With DFT (r2SCAN), we obtain for Nd₁₄Cu₂P₆S₇ (space group R3̄m) a ΔHf of -1.9 eV/atom.

Calculations on Zr₃Co₈Pt (space group R3m) with DFT (r2SCAN) yield a ΔHf of -0.3 eV/atom.

With DFT (r2SCAN), we obtain for ScCo₂NiB (space group P4/mmm) a ΔHf of -0.3 eV/atom.

With r²SCAN+rVV10, we obtain for double perovskite Cs2AgInBr6 (space group Fm-3m) a ΔHf of -1.4 eV/atom.

With BEEF-vdW, we obtain for ScSb₃Se₂Te₄ (space group R3m) a ΔHf of -0.5 eV/atom.

With DFT (PBEsol), we obtain for ScBiO₄ (space group P2/c) a ΔHf of -2.0 eV/atom.

Calculations on TiTaAl₄ (space group Amm2) with hybrid DFT (HSE06) yield a ΔHf of -0.4 eV/atom.

With DFT (r2SCAN), we obtain for Pt2Cu3Ga (space group Pmm2) a ΔHf of -0.3 eV/atom.